Simulation summary

formula, symmetry, system, functional, remark, result
CuNa4O6Po, "C2/c, No. 15", -, r2SCAN+U, -, mean Bader basin volume (Na) 8.0 Å³; mean Bader basin volume (Cu) 11.1 Å³; mean Bader basin volume (Po) 12.1 Å³; mean Bader basin volume (O) 15.5 Å³
Al2CuTi2, "I4mm, No. 107", -, EAM (force field), doubtful: it relaxed to a cell whose proportions differ from the given one's by over 8%, volume 16 Å³/atom
Ga4Al, R-3, -, r2SCAN, -, magnetic moment 0.0 μB/atom
C14H17NO, "P-1, No. 2", -, HSE06, -, calculated band gap 4.0 eV
Sc5HfZn4, P4/mmm, -, r2SCAN, -, shear modulus 52.4 GPa; Young's modulus 130 GPa; Poisson ratio 0.24; density 5.68 g/cm³; hydrostatic bulk modulus 82.1 GPa; universal anisotropy index 1.0
SeTe5Zr4, "C2/m, No. 12", -, HSE06, -, calculated band gap with spin-orbit coupling 0.00 eV
GeTi2Zr, "Cmcm, No. 63", -, r2SCAN, -, states at the Fermi level per eV per atom of its element (Zr 4d) 0.72; states at the Fermi level per eV per atom of its element (Ti 3d) 0.84; states at the Fermi level per eV per atom of its element (Ge 4s) 0.007; states at the Fermi level per eV per atom of its element (Ge 4p) 0.11
AgCuPSe4, I-4, at 300 K, r2SCAN+rVV10, "metallic, and in good metals electrons carry most of the heat; the lattice part leaves out scattering by electrons, so may be too high", lattice thermal conductivity within one 100 nm grain (a) 0.71 W/(m K); lattice thermal conductivity within one 100 nm grain (b) 0.71 W/(m K); lattice thermal conductivity within one 100 nm grain (c) 0.62 W/(m K)